Computed values

Fe3B7O14 in Cc, no. 9, at 300 kelvin / r2SCAN+U / lattice thermal conductivity within one 100 nm grain (a) 5.9 W/(m K) / lattice thermal conductivity within one 100 nm grain (b) 5.8 W/(m K) / lattice thermal conductivity within one 100 nm grain (c) 5.7 W/(m K)
MgAg2Au in P4/mmm / r2SCAN / interband ε2 (0.5 eV) 51 / interband ε2 (0.75 eV) 29 / interband ε2 (1 eV) 14 / interband ε2 (1.25 eV) 7.3 / interband ε2 (1.5 eV) 6.1 / interband ε2 (2 eV) 7.2
PdGeF6 in R-3, no. 148, (01-12) surface, terminated by F over 2 F, from the bulk band edges / HSE06 / surface electron affinity 5.81 eV
LaGaO3(120)/Pd(001) interface / r2SCAN+rVV10 / spacing 1.61 Å
AuRb4O4 in I4/m, no. 87 / r2SCAN / hole mass (in the ab plane) 25 m_e / hole mass (along c) 1.3 m_e
Au3MgBa2Ge4 in P-4m2, no. 115 / r2SCAN / absorption of a small sphere in water (400 to 700 nm) 19 μm²/μm³ / absorption of a small sphere in water (700 to 1350 nm) 7.7 μm²/μm³
Bi2OS2 in Ibam, no. 72 / r2SCAN+rVV10 (remark: has imaginary modes) / most imaginary phonon frequency -67 cm-1 / highest phonon frequency 481 cm-1 / highest longitudinal phonon frequency at gamma 480 cm-1
quadruple perovskite Mn4Cu3CeO12 / r2SCAN+U / magnetisation 0.65 T / spin polarisation at Fermi level 100 %
ordered Sn0.25Ge0.75O2 in Immm, no. 71, Sb on the Ge site, 4f position, fractional coordinates 0.25, 0.5, 0 / DD-RSH-CAM (remark: further charges may be stable) / transition level above valence band (+1/0) 4.64 eV / transition level below conduction band (+1/0) 0.02 eV
Ca(PF6)2 in P-4m2, (001) surface / r2SCAN+rVV10 / surface ionization energy 10.85 eV
In2ZnAg3 in C2/c, no. 15 / r2SCAN / permittivity at 633 nm (ε1) -22 / permittivity at 633 nm (ε2) 27
HgIF in P21/m, no. 11 / HSE06+D3 / net magnetic moment 0.00 μB per atom
Ag3Bi3GeS8 in R-3m / r2SCAN / distance to the next valence band 0.10 eV
WLa2NaO6 in P21/c, no. 14 / HSE06 / calculated least direct gap 1.78 eV
HfZrO4 in Pc, La on Hf's site next to Sr on Hf's site, an ordered alloy / HSE06 (remark: the host may rearrange around La_Hf–Sr_Hf(+2); the host may rearrange around La_Hf(+2); the host may rearrange around Sr_Hf(+2)) / binding energy (positive if they attract) (Fermi level at the host's own trapped hole's level) -0.26 eV
AlIn4Sb3P2 in Cm, no. 8, -0.5% isotropic strain within the (001) plane / r2SCAN (remark: without LO-TO splitting) / highest zone-center phonon frequency 409 cm⁻¹
Al4GeO8 in C2/m, no. 12 / r2SCAN / elastic constant (C11) 244 GPa / elastic constant (C12) 134 GPa / elastic constant (C13) 129 GPa / elastic constant (C22) 446 GPa / elastic constant (C23) 102 GPa / elastic constant (C33) 387 GPa
AgCd2InS4 in Cm / r2SCAN+rVV10 / rms displacement at 298 K (Ag, a) 0.215 Å / rms displacement at 298 K (Ag, b) 0.213 Å / rms displacement at 298 K (Ag, c) 0.216 Å / rms displacement at 298 K (Cd, a) 0.162 Å / rms displacement at 298 K (Cd, b) 0.146 Å / rms displacement at 298 K (Cd, c) 0.158 Å
SnF4(001) [I4/mmm]/ZnSe(100) [F-43m] junction / r2SCAN+rVV10 with HSE06 band edges / valence offset (film less substrate) -5.57 eV / conduction offset (film less substrate) -2.36 eV
TlTbS2 in R-3m / r2SCAN+rVV10 and r2SCAN / mean longitudinal polar phonon 28 meV
anti-K2NiF4-type Sr4P2O / r2SCAN+rVV10 / nearest neighbours (Sr–O) 2.39 Å / nearest neighbours (Sr–P) 3.03 Å
wurtz-stannite CdAg2SiS4, S-on-Cd antisite / HSE06 (remark: further charges may be stable) / transition level above valence band (0/-2) 1.34 eV / transition level below conduction band (0/-2) 0.86 eV
ScInO3 in Pnma / r2SCAN / energy above hull 141 meV/atom / cohesive energy 5.70 eV/atom / density 5.78 g/cm³
LaPtZn in P-62m / r2SCAN / resistivity times mean free path along worst axis 19.7 ×10⁻¹⁶ Ω m²
Ga2InCeI6 in R3, no. 146 / r2SCAN+U shifted to the HSE06 gap / refractive index at long wavelengths 2.13 / electronic permittivity 4.55 / refractive index at 589 nm 2.24 / birefringence at long wavelengths 0.002 / birefringence at 589 nm 0.003 / Abbe number 15
PtRuTa2 in C2/m, no. 12 / r2SCAN / mean Bader charge (Ta) 1.24 e / mean Bader charge (Ru) -0.97 e / mean Bader charge (Pt) -1.51 e
MnCrSe4 in C2/m, no. 12 / rVV10 / bulk modulus 45 GPa
Pd2La2SiAs in P-6m2, no. 187, 2 GPa / HSE06 / lowest optical phonon at the zone centre (negative if imaginary) 49.70 cm⁻¹
GeBr4 in C2/c, at 8 GPa / QSGW / calculated smallest direct gap 5.400 eV
ZnCs4Sb2 in R-3m, no. 166 / HSE06 / calculated least direct gap 1.77 eV / calculated band gap with spin-orbit coupling 1.51 eV / calculated least direct gap with spin-orbit coupling 1.60 eV
Ga4CdSb4Se in R3m, no. 160 / r2SCAN+rVV10 / formation energy -0.30 eV per atom
SnAg2La2Si in P3m1, no. 156 / r2SCAN / reflectance (450 nm) 47 % / reflectance (550 nm) 48 % / reflectance (633 nm) 54 % / reflectance (650 nm) 55 %